1. monoclinic Ga5AlN6 (Cm): vdW-DF-C09 cell volume (24 atoms) 274.5 Å³
2. triclinic C28H24N2O4Se4 (P-1): HSE06+D3 cell volume 669.7 Å³, number of atoms in the cell 62
3. Co2NiSn4 (R-3m): PBEsol cell volume (hexagonal axes) 371.2 Å³, number of atoms in the cell 21
4. tetragonal TiAl2 (I4_1/amd): EAM (force field) cell volume 398.5 Å³, number of atoms in the cell 24
5. monoclinic La2CuNiO5 (C2/c): r2SCAN cell volume 462.2 Å³, number of formula units Z 4
6. tetragonal HgZnSn2P4 (I-4): HSE06 cell volume 384.3 Å³, number of formula units Z 2
7. cubic ScIn3 (Fm-3m): PBEsol cell volume 379.0 Å³, number of atoms in the cell 16, volume per atom 23.69 Å³
8. monoclinic Ni3ZnSi5 (C2/c): r2SCAN cell volume (Z = 4) 471.2 Å³